## tetragonal In2Cu2PtNiZr2 [P-4m2, #115]
r2SCAN results
V/N: 16.5 Å³ per atom

## orthorhombic MoWC [Pca21, #29]
optB88-vdW results
V/N: 12.6 Å³ per atom

## cubic BeTe (beryllium telluride) [F-43m, #216]
r2SCAN results
V/N: 22.6 Å³ per atom

## hexagonal Rh3Cr [P-6m2, #187]
r2SCAN results
V/N: 13.5 Å³ per atom